Task: estimate the HSE06 result for orthorhombic KAlP2 (#20).
Answer: calculated minimum direct energy gap 2.42 eV, crystal density 2.15 g cm⁻³ and decomposition energy ΔE_d (compound minus competing phases) 40 meV per atom